First-principles data

Calculations on F7LiMn2 (C2/c, no. 15) with r²SCAN+U yield a D_calc of 3.63 g/cc and an energy relative to competing phases of 13 meV per atom. Calculations on B2N3Ni2Np3 (I4/mmm, no. 139) with r2SCAN yield a D_calc of 11.97 g/cc, an energy relative to competing phases of -7 meV per atom, an atomization energy per atom of 6.05 eV atom⁻¹ and a total DOS at the Fermi energy of 0.45 per eV per atom. With r2SCAN, we obtain for Ba2Cu4S10Th3 (Fmm2, no. 42) a D_calc of 6.20 g/cc, an energy relative to competing phases of 32 meV per atom and an atomization energy per atom of 5.23 eV atom⁻¹. With r²SCAN+rVV10, we obtain for Bi2HgTe4 (P-3m1, no. 164) a D_calc of 7.85 g/cc, an energy relative to competing phases of 30 meV per atom and an atomization energy per atom of 2.47 eV atom⁻¹. With r²SCAN+U, we obtain for CoCsKO3 (P21/m, no. 11) a D_calc of 3.85 g/cc and an energy relative to competing phases of 25 meV per atom. With r2SCAN, we obtain for BaCu3O4 (Cmmm) a D_calc of 5.45 g/cc, an energy relative to competing phases of 6 meV per atom and an atomization energy per atom of 4.44 eV atom⁻¹. With r2SCAN, we obtain for Cu4Se3Tl (P4/mmm, no. 123) a D_calc of 7.44 g/cc, an energy relative to competing phases of 18 meV per atom, an atomization energy per atom of 3.40 eV atom⁻¹ and a total DOS at the Fermi energy of 0.35 per eV per atom. Calculations on Fe4HfSi3 (R-3m, no. 166) with PBE yield a D_calc of 8.61 g/cc, an energy relative to competing phases of 82 meV per atom, an atomization energy per atom of 5.44 eV atom⁻¹ and a total DOS at the Fermi energy of 0.17 per eV per atom. Calculations on Cl6Cs2TlY (Fm-3m, no. 225) with r²SCAN+rVV10 yield a D_calc of 3.61 g/cc, an energy relative to competing phases of 36 meV per atom and an atomization energy per atom of 3.91 eV atom⁻¹. Calculations on NZnZr2 (P63/mmc, no. 194) with r²SCAN+rVV10 yield a D_calc of 6.73 g/cc, an energy relative to competing phases of 119 meV per atom, an atomization energy per atom of 5.71 eV atom⁻¹ and a total DOS at the Fermi energy of 0.39 per eV per atom. Calculations on HfNaS2 (R-3m, no. 166) with r²SCAN+rVV10 yield a D_calc of 5.78 g/cc, an energy relative to competing phases of 37 meV per atom, an atomization energy per atom of 5.19 eV atom⁻¹ and a total DOS at the Fermi energy of 0.31 per eV per atom. Calculations on K2MnPdF6 (I4/mmm) with r²SCAN+U yield a D_calc of 3.90 g/cc and an energy relative to competing phases of 52 meV per atom. With r2SCAN, we obtain for ScCo3C2 (P6/mmm) a D_calc of 7.14 g/cc, an energy relative to competing phases of 170 meV per atom, an atomization energy per atom of 5.64 eV atom⁻¹ and a total DOS at the Fermi energy of 0.25 per eV per atom. Experimentally, GeHg2Se4 (low-temperature tetragonal, I-4) has a density of 7.231 g/cm³ (calculated from lattice parameters, X-ray). With r²SCAN+rVV10, we obtain for GeHg2Se4 (I-42m, no. 121) a D_calc of 6.73 g/cc and an atomization energy per atom of 2.60 eV atom⁻¹. With r²SCAN+U, we obtain for FeLaNaO4 (P4/nmm, no. 129) a D_calc of 5.19 g/cc, an energy relative to competing phases of 87 meV per atom and a total DOS at the Fermi energy of 0.25 per eV per atom. Calculations on CuOScSe (P4/nmm, no. 129) with LDA yield a D_calc of 6.09 g/cc. Experiment gives Sn (Fd-3m) a density of 5.765 g/cm³ (gray tin) and a = 6.46 Å (gray tin, diamond, 298 K). With PBEsol, we obtain for α-Sn (Fd-3m) a D_calc of 5.636 g/cc, a mean nearest-neighbor separation of 2.832 angstrom, an a-axis lattice constant of 6.541 angstrom and a minimum distance from Sn to any other atom of 2.832 angstrom. Calculations on F6MoW (P4/mmm, no. 123) with r²SCAN+U yield a D_calc of 4.67 g/cc and an energy relative to competing phases of 29 meV per atom. Calculations on CrCuF6 (P-31c, no. 163) with r²SCAN+U yield a D_calc of 4.44 g/cc and an energy relative to competing phases of 13 meV per atom. Calculations on LuAuSi (P-6m2) with PBE yield a D_calc of 11.46 g/cc, an energy relative to competing phases of -56 meV per atom, an atomization energy per atom of 4.68 eV atom⁻¹ and a total DOS at the Fermi energy of 0.18 per eV per atom. With r2SCAN, we obtain for CuF5Sr (C2/c, no. 15) a D_calc of 3.83 g/cc and an atomization energy per atom of 4.20 eV atom⁻¹. With r2SCAN, we obtain for HfSiTh (I4/mmm, no. 139) a D_calc of 10.31 g/cc, an atomization energy per atom of 6.23 eV atom⁻¹ and a total DOS at the Fermi energy of 1.067 per eV per atom. With r2SCAN, we obtain for Ga2Hf2Os5Ta (R-3m, no. 166) a D_calc of 17.38 g/cc, an energy relative to competing phases of 53 meV per atom, an atomization energy per atom of 7.15 eV atom⁻¹ and a total DOS at the Fermi energy of 0.42 per eV per atom. As measured, KO2Tl (R-3m) has a = 3.43, c = 18.3 Å (α-NaFeO2 type). With PBEsol, we obtain for KO2Tl (R-3m, no. 166) a D_calc of 7.318 g/cc, a mean nearest-neighbor separation of 2.420 angstrom, an a-axis lattice constant of 3.449 angstrom, a unit-cell parameter c of 18.20 angstrom and an average distance from the K site to its 6 nearest neighbors of 2.708 angstrom.